crystal & symmetry & method & remark & heat of formation [eV/atom] \\
\hline
PrZn2PN4 & I-42m & DFT (r2SCAN) & - & -0.85 \\
TlYO3 & R-3, #148 & DFT (r2SCAN) & - & -2.27 \\
CoNi4Sb4Te & P3m1 & DFT (r2SCAN) & - & -0.16 \\
HfTi4MoSi4 & P4/m & DFT (PBEsol) & - & -0.80 \\
Li2Pd3B & P4_332, #212 & hybrid DFT (HSE06) & - & -0.52 \\
C24H16Cl4Cu2FeN8 & P-1, #2 & r2SCAN+rVV10 & - & 0.02 \\
Li2LaYSe4 & P2/m & DFT (r2SCAN) & - & -1.96 \\
Pt2GaSi & P2_1/m, #11 & DFT-LDA & doubtful: it includes the strain energy of another functional's geometry & -0.70 \\